Compound, Symmetry, System, Functional, Formation energy from the elements [eV/atom]
Cu3Cl4, I-42m, -, B3LYP, -0.67
ScRbS₂, "R3̄m, No. 166", -, PBEsol, -1.79
InNi₄Ca, "F4̄3m, No. 216", NSP calculation, r2SCAN, -0.17
HgSCN, C2/m, -, r²SCAN+D4, 0.24